Simulation summary

1. PtTe in #194, (10-11) slab: r²SCAN specific surface energy 0.38 J/m²
2. SnLi2Cs2O4 in #12: HSE06 calculated smallest direct gap 4.493 eV, reciprocal of the direction-averaged inverse hole effective mass 1.768 mₑ
3. Cu2Mg11O13 in C2/m, at 300 K: r²SCAN lattice heat conductivity 15 W m⁻¹ K⁻¹, phonon thermal conductivity of the isotopically pure crystal 16 W m⁻¹ K⁻¹, lattice thermal conductivity at a crystallite size of 100 nm 9.5 W m⁻¹ K⁻¹, thermal diffusivity of the lattice 4.6 mm²/s, isochoric heat capacity per unit volume 3.34 MJ/(m³ K), heat-capacity-weighted anharmonic phonon linewidth as a percentage of frequency 1.2
4. CuCe2LaN4 in #63: r²SCAN shifted to the HSE06 gap calculated offset of the absorption onset above the band gap 0.04 eV, direct-transition absorption onset at α = 10 × 10⁴ cm⁻¹ 2.03 eV, optical absorption coefficient for vertical transitions at a wavelength of 589 nm 12 per μm, η_max of an ideal 0.5 μm thick solar cell (direct transitions only) 24.8 %